Computed values

[r²SCAN] Pd₉Au₂Zn (#123): reflectance (450 nm) = 60 %, reflectance (550 nm) = 64 %, reflectance (633 nm) = 67 %, reflectance (650 nm) = 68 %
[r2SCAN+U] Ni₂Mn₃Nb(PO₄)₆ (#1): energy above hull = 56 meV/atom, density = 3.60 g/cm³
[MEAM (force field)] PtCu₃ (#129), (001)-plane biaxial strain: +2.4%, cell clamped out of plane: energy relative to the unstrained cell = 16.12 meV/atom, mean in-plane stress, positive in tension = 7.881 GPa
[r2SCANh] Cs₂TeO₄ (#62): formation energy = -1.5 eV/atom
[r²SCAN] stannite-type Cu₂ZnGeS₄: lattice thermal conductivity along a at 300 K by the Boltzmann equation in r2SCAN = 9.61 W/(m K), lattice thermal conductivity along b at 300 K by the Boltzmann equation in r2SCAN = 9.61 W/(m K), lattice thermal conductivity along c at 300 K by the Boltzmann equation in r2SCAN = 8.39 W/(m K), free path beyond which half of the heat is carried at 300 K by the Boltzmann equation in r2SCAN = 168.4 nm, mean lattice thermal conductivity with one isotope of each element at 300 K by the Boltzmann equation in r2SCAN = 9.31 W/(m K), share of the heat-carrying phonons' scattering that is by four-phonon collisions in r2SCAN at 300 K = 15 %
[r2SCAN+U] CaMoF₆ (#148) (remark: the magnetic order is undecided): largest atomic moment = 1.13 μB, magnetisation = 0.18 T, lead of parallel spins over the best other order = 0.0 meV per magnetic atom
[r2SCAN+rVV10] Rb₂ZnPH (#11): field gradient Vzz (H) = 0.55 ×10²¹ V/m², field gradient's asymmetry (H) = 0.13, quadrupole coupling size (H) = 0.038 MHz, highest NQR line (H) = 0.030 MHz
[r²SCAN] La₂CoNi₃Ge₄ (#115): volume = 17 Å³/atom
[r²SCAN] Nb2VSi2 (P4/mbm): nearest neighbours (Si–Si) = 2.39 Å, nearest neighbours (Nb–Si) = 2.54 Å, nearest neighbours (V–Si) = 2.57 Å
[r2SCAN+SOC] Na2(NH3)8P3H3 (P21/m): valence spin splitting = 0.00 meV, valence spin splitting coefficient α = 0.00 eV Å, conduction spin splitting = 0.00 meV, conduction spin splitting coefficient α = 0.00 eV Å
[r2SCAN+rVV10] Rb2KMg2Cl7 (I4/mmm): quadrupole coupling size (K) = 0.244 MHz, highest NQR line (K) = 0.122 MHz, field gradient Vzz (Mg) = -0.28 ×10²¹ V/m², field gradient's asymmetry (Mg) = 0.00, quadrupole coupling size (Mg) = 1.36 MHz, highest NQR line (Mg) = 0.407 MHz
[diffusion Monte Carlo on cohesion (with LDA's fixed nodes, against r2SCAN+rVV10)] BaMgF4 (Cmcm): correction by diffusion Monte Carlo to the cohesive energy = -0.14 eV per atom
[GGA-PBEsol] Li₂TiGeO₅ (#129): volume = 11 Å³/atom
[r²SCAN] WMn₂B₄ (#71): vibrational free energy (50 K) = 82 meV/atom, vibrational free energy (100 K) = 81 meV/atom, vibrational free energy (200 K) = 75 meV/atom, vibrational free energy (298 K) = 63 meV/atom, vibrational free energy (600 K) = -6 meV/atom, vibrational free energy (1000 K) = -152 meV/atom
[HSE] Fr₂GeTe₃O₁₂ (#166): computed least direct gap = 2.51 eV, computed band gap with spin-orbit coupling = 2.20 eV, computed least direct gap with spin-orbit coupling = 2.52 eV
[GGA-PBEsol] CsTiSeS₂ (#2), (110) face, slab thickness = 3.4 Å: surface electron affinity = 3.3 eV
[r²SCAN] Sr₃MgRu₂O₉ (#164): distance to the next valence band of its spin = 0.03 eV
[r²SCAN] BaCaZn2Si2 (P-3m1): colour CIELAB (L*) = 74, colour CIELAB (a*) = -4, colour CIELAB (b*) = 11, colour CIELAB (C*) = 12
[r2SCAN with HSE06 band edges] Mg3ZnO4 (Pm-3m), Zn vacancy (remark: further charges may be stable): transition level above valence band (-1/-2) = 0.98 eV, transition level below conduction band (-1/-2) = 3.22 eV
[r2SCAN+U shifted to the HSE06 gap] CaTi₂O(PO₄)₂ (#62): refractive index at 589 nm (along a) = 1.81, refractive index at 589 nm (along b) = 1.80, refractive index at 589 nm (along c) = 1.78
[r²SCAN] Ta4VSi3 (I4/mcm): resistivity times mean free path along worst axis = 24.5 ×10⁻¹⁶ Ω m²
[r2SCAN+D4] YTe₃ (#63), (010) face: work function = 5.0 eV
[r²SCAN] Zr2TiNi4As4 (Pm) (remark: metallic, and in good metals electrons carry most of the heat): bulk over shear modulus = 2.14, longitudinal sound speed = 5.65 km/s, transverse sound speed = 3.03 km/s, mean sound speed = 3.38 km/s, Debye temperature = 403 K, minimum lattice thermal conductivity = 1.0 W/(m K)
[r²SCAN] VFeRh14 (P4/mmm): mean Bader charge (V) = 1.29 e, mean Bader charge (Fe) = 0.78 e, mean Bader charge (Rh) = -0.15 e